Calculated properties

compound; symmetry; method; result
Fe2La2O3S2; I4/mmm; DFT (r2SCAN); "Neel temperature 121 K; mean field temperature 303 K; Curie Weiss temperature -106 K; magnon bandwidth 53 meV; fastest magnon speed 15 km/s"
AuSrF4; I4/mcm; DFT (r2SCAN); "Neel temperature 10 K; mean field temperature 16 K; Curie Weiss temperature -17 K; magnon bandwidth 8.4 meV; fastest magnon speed 7.2 km/s; slowest magnon speed 3.5 km/s"
Tl2PdF8; C2/m; DFT (r2SCAN); "Neel temperature 77 K; mean field temperature 115 K; Curie Weiss temperature -127 K; magnon bandwidth 31 meV; fastest magnon speed 21 km/s; slowest magnon speed 7.1 km/s"
PtGaF6; P-1; DFT (r2SCAN); "Neel temperature 2.8 K; mean field temperature 4.6 K; Curie Weiss temperature -0.94 K; magnon bandwidth 3.7 meV; fastest magnon speed 1.2 km/s; slowest magnon speed 0.29 km/s"